Computed values

| Crystal | Space group | Method | Lightness in the CIE L*a*b* color space | CIELAB a* | CIELAB yellow-blue coordinate b* | C* (CIELAB color) |
|---|---|---|---|---|---|---|
| Hf2Co | Pnma | DFT-r2SCAN | 76 | 1 | -3 | 3 |
| Li2Sb | P-62c | DFT-r2SCAN | 70 | 1 | 1 | 2 |
| TbCoSi | P4/nmm | DFT-r2SCAN | 74 | -4 | 8 | 9 |
| Ca3Pt2Bi3 | Cmcm | r2SCAN+rVV10 | 72 | 2 | -1 | 2 |
| Ba2Ir3Al9 | Cmcm | DFT-r2SCAN | 74 | 0.00 | -1 | 1 |
| Y2Pd3P | Fmmm | DFT-r2SCAN | 79 | 1 | 10 | 10 |
| SrNi2In | R-3m | DFT-r2SCAN | 76 | 0.00 | -2 | 2 |
| Y6Mg23S | Fm-3m | DFT-r2SCAN | 86 | 1 | -2 | 3 |